First-principles data

| Compound | Space group | Method | Cell volume (10 atoms) [Å³] |
|---|---|---|---|
| BiSbTe$_3$ | P2$_1$/m | PET-OMAD-S+D3(BJ) (machine-learned potential) | 305.8 |